* LiAlF<sub>4</sub> (space group P2<sub>1</sub>/c): DFT (PBEsol) cell volume 118.2 Å³, number of formula units Z 2, volume per atom 9.850 Å³
* Sc<sub>2</sub>Te<sub>3</sub> (space group R-3c): DFT (r2SCAN) cell volume V (hexagonal axes) 915.6 Å³, number of atoms in the cell 30, volume per atom 30.52 Å³
* Pt<sub>6</sub>GaSb (space group Fm-3m): PET-OMat-S (machine-learned potential) unit cell volume (32 atoms) 516.6 Å³
* InP (space group P4<sub>2</sub>/mnm): r²SCAN+rVV10 conventional cell volume (8 atoms) 214.7 Å³, volume per atom 26.84 Å³